Formula & Space group & Theory & Result \\
\hline
SrInBi$_2$ & P4/nmm & r2SCAN+rVV10 & cell volume V (8 atoms) 253.8 Å³; volume per atom 31.73 Å³ \\
RbLi2P & R-3m & DFT-r2SCAN & unit-cell volume (hexagonal axes, Z = 3) 283.6 Å³; volume per atom 23.64 Å³ \\